Computed values

With HSE06, we obtain for Li4Sr4As3P (Pm) (at 1 GPa) a lattice parameter a of 7.530 Å, a lattice constant b of 4.452 Å, a cell length c of 7.947 Å, a mass density of 3.951 g/cm3, an average nearest-neighbor distance of 2.788 Å and a shortest As–X distance (X in the first shell) of 2.637 Å. Calculations on CsRbH2Po2 (Amm2) with r2SCAN yield a lattice parameter a of 6.503 Å, a lattice constant b of 6.217 Å, a cell length c of 10.69 Å, a mass density of 4.906 g/cm3, an average nearest-neighbor distance of 2.412 Å and an average distance between Rb and its 4 nearest neighbours of 3.286 Å. With r2SCAN, we obtain for a Cd dopant on a Ni site (Cd_Ni) in tetragonal Fe2PtNiN (P4/mmm, no. 123) (substitution level 1/6) a lattice parameter a of 3.847 Å, a cell length c of 3.916 Å, an average distance from the dopant site to its 2 nearest neighbors of 2.253 Å and a relative change in mean atomic volume of 2.921 %. With PBEsol, we obtain for orthorhombic IrNiPd4 (Amm2, no. 38) a lattice parameter a of 4.444 Å, a lattice constant b of 2.699 Å, a cell length c of 13.91 Å, a mass density of 13.46 g/cm3, an average nearest-neighbor distance of 2.656 Å and a shortest Ir–X distance (X in the first shell) of 2.692 Å. With r2SCAN, we obtain for orthorhombic Cu2GeSTe2 (Imm2, no. 44) a lattice parameter a of 4.182 Å, a lattice constant b of 12.25 Å, a cell length c of 5.567 Å, a mass density of 5.671 g/cm3, an average nearest-neighbor distance of 2.386 Å and an average distance between Ge and its 4 nearest neighbours of 2.524 Å. With rev-vdW-DF2, we obtain for monoclinic MnN2Se2 (C2/m, no. 12) (magnetic configuration: parallel) a lattice parameter a of 5.936 Å, a lattice constant b of 3.422 Å, a cell length c of 10.06 Å, a mass density of 3.925 g/cm3 and an average nearest-neighbor distance of 1.918 Å. With r2SCAN, we obtain for orthorhombic dipotassium ditelluride (Pbam, no. 55) ((001) plane strained biaxially by -2.4%) a lattice parameter a of 5.489 Å, a lattice constant b of 10.56 Å, a cell length c of 4.794 Å, a mass density of 3.984 g/cm3, an average nearest-neighbor distance of 3.131 Å and a shortest Te–X distance (X in the first shell) of 2.856 Å. Calculations on NbNiCuAl (F-43m) with r2SCAN yield a lattice parameter a of 6.004 Å, a mass density of 7.432 g/cm3, an average nearest-neighbor distance of 2.600 Å and a minimum nearest-neighbour distance of 2.600 Å. With r2SCAN, we obtain for monoclinic Na2Li2IrO4 (C2/m, no. 12) a lattice parameter a of 10.46 Å, a lattice constant b of 3.194 Å, a cell length c of 7.622 Å, a mass density of 5.241 g/cm3, an average nearest-neighbor distance of 2.016 Å and a ∠(a, c) of the conventional cell of 128.1 deg. With r2SCAN, we obtain for zinc-blende BeS (F-43m) (-2% biaxial strain in the (111) plane) a lattice parameter a of 4.821 Å, a mass density of 2.437 g/cm3, an average nearest-neighbor distance of 2.080 Å, a shortest Be–X distance (X in the first shell) of 2.080 Å, a maximum first-shell Be–neighbour separation r_max of 2.109 Å and a (111) out-of-plane strain of 0.763 %. In experiments on unstrained BeS (cubic, F-43m), the density is 2.36 g/cm³ (298 K). In experiments on unstrained BeS (sphalerite, F-43m), a = 4.86 Å (powder). Calculations on CdI2-type MgI2 (P-3m1) with SCAN yield a lattice parameter a of 4.173 Å and a cell length c of 7.094 Å. When MgI2 (P-3m1) is measured, a = 4.148, c = 6.894 Å (hexagonal). With HSE06, we obtain for monoclinic Sr5N2S2 (C2/m, no. 12) a lattice parameter a of 13.95 Å, a lattice constant b of 4.900 Å, a cell length c of 8.067 Å, a mass density of 3.902 g/cm3, an average nearest-neighbor distance of 2.645 Å and a ∠(a, c) of the conventional cell of 125.1 deg.